Computed values

monoclinic Ag2O4SiZn (C2/m, No. 12) / r²SCAN / mean bond length between the Ag site and its 2 nearest neighbours 2.107 angstrom
tetragonal As2PY3 (I4/mmm, No. 139) / r²SCAN / ρ_calc 5.135 g/cm³ / average nearest-neighbor distance 2.869 angstrom / a 4.087 angstrom / cell parameter along the c axis 17.33 angstrom / average distance between As and its 6 nearest neighbours 2.896 angstrom
monoclinic BaO21Sr6Ta4V2 (C2, No. 5) / r²SCAN / shear modulus of elasticity 74 GPa / Young's modulus of elasticity 188 GPa
hexagonal CdS (P63mc, No. 186) / r2SCAN and r2SCAN+rVV10 (remark: signs depend on the cell's orientation) / electro-optic tensor element r33 -3.39 pm/V / electro-optic tensor element r13 1.74 pm/V / electro-optic tensor element r51 1.72 pm/V
hexagonal N2W (P6422, No. 181) / r²SCAN / electron band mass 0.31 m₀
orthorhombic N2VW2Zr (Amm2, No. 38) / r²SCAN / enthalpy of formation -0.6 eV/atom
monoclinic Na3NpPa2Se6 (C2/m, No. 12) / r2SCAN+rVV10 / absolute value of the spin moment μS at the Pa site (SOC included) 1.24 μB / absolute value of the spin moment μS at the Np site (SOC included) 3.57 μB / net μ_spin (SOC) 7.75 μB per formula unit
cubic O8SiSn6 (F-43m, No. 216), free holes / HSE06 with spin–orbit coupling / absolute Seebeck coefficient S(T = 900 K) at doping level N = 1e+18 cm⁻³ 769 μV/K / absolute Seebeck coefficient S(T = 900 K) at doping level N = 1e+19 cm⁻³ 570 μV/K / absolute Seebeck coefficient S(T = 900 K) at doping level N = 1e+20 cm⁻³ 371 μV/K / absolute Seebeck coefficient S(T = 900 K) at doping level N = 1e+21 cm⁻³ 170 μV/K
tetragonal C4NbZr4 (I4/m, No. 87), Ti dopant on a Zr site (Ti_{Zr}), 1 in 16 / N12 / DOS within ~0.4 eV of EF 0.417 states/eV per atom
cubic Fe3O4, +2% uniaxial strain along [110], other dimensions held / r²SCAN / net spin moment 0.6 μ_B/atom [expt.: unstrained Fe3O4 (Fd-3m): saturation moment per atom = 0.586 μB (approximate)]
In3GaN4 (I-42m) / DD-RSH-CAM with spin-orbit coupling / computed Eg 0.9 eV
hexagonal Rb2S2 (P-62m, No. 189) / r2SCAN+rVV10 / compression modulus 20 GPa
Ir3Pd5 (P4/mmm) / vdW-DF-C09 / volume 14 A^3/atom
P-3m1 CaMg2Bi2(10-11)/Pmc21 ScAlN2(100) [wurtzite (11-20)] heterojunction / r2SCAN+rVV10 with HSE06 band edges / barrier height for holes going from the film to the substrate 1.62 eV / barrier height for electrons going from the substrate to the film -2.02 eV
Fe3Ni (I4/mmm) / r²SCAN / avg. Im ε_inter for λ from 800 to 2500 nm 25
orthorhombic Hf11Ni4Zn9 (Cmmm, No. 65) / r²SCAN / density of states at the Fermi level 0.47 per eV per atom